Calculated properties

| Crystal | Symmetry | Functional | Result |
|---|---|---|---|
| UGeTe | I4/mmm | MACE-MPA-0 (machine-learned potential) | unit cell volume 296.8 Å³; number of formula units Z 4; volume per atom 24.73 Å³ |
| molybdenum tin oxide Mo₆Sn₂O | Fm3̄m | r²SCAN+rVV10 | unit cell volume (Z = 4) 556.1 Å³; volume per atom 15.45 Å³ |
| MgHfCuIn intermetallic | Imm2 | BEEF-vdW | unit cell volume 154.8 Å³; number of formula units Z 2; volume per atom 19.35 Å³ |
| strontium tin telluride SrSnTe₂ | R3̄m | PBEsol | unit cell volume (hexagonal axes) 408.8 Å³; number of atoms in the cell 12 |